Calculated properties

PbCdS2 (space group P3m1), on the lattice of PbCdSe2 | GLLB-SC | calculated minimum vertical band gap: 2.583 eV
tetragonal Ca$_2$B$_6$O$_{11}$ (dicalcium hexaborate) (space group P4bm) | DFT-HSE06 | calculated band gap: 8.51 eV